At the CAM-B3LYP level, tetragonal Tl2TaSBr5 [I4mm] shows a calculated energy band gap of 5.62 eV. At the r2SCAN+rVV10 level, monoclinic Lu2SiO5(10-1)/zinc-blende ZnTe(110) shows a work of separation (WoS) of 0.35 J/m2, a minimum interfacial distance of 2.03 angstrom and an interfacial dipole energy of 0.13 eV. At the r2SCAN+rVV10 level, a Pb(111) coating on Y2SiO5(001) shows an interfacial separation of 2.57 angstrom. At the HSE06 level, Cu2MnInSe4 [I-42m] shows a calculated band gap in one spin channel of 2.11 eV. At the MACE-MPA-0 (machine-learned potential) level, tetragonal HfTaIn4 [P4/mmm] ((001) biaxial strain, ε = +1%) shows an elastic strain energy of 2.070 meV per atom and a mean in-plane stress (negative in compression) of 1.443 GPa. According to HSE06, monoclinic BaSe2S [Cc] has a calculated energy band gap of 2.56 eV. According to r²SCAN, tetragonal HfTiMoPt [P4mm] has a V/N of 16.8 Å³/atom. At the r²SCAN level, tetragonal Sc2Pd4GaAl [P4/mmm] shows a reflectance at 450 nm of 33 %, a reflectance at 550 nm of 32 %, a reflectance at 633 nm of 58 % and a reflectance at 650 nm of 63 %.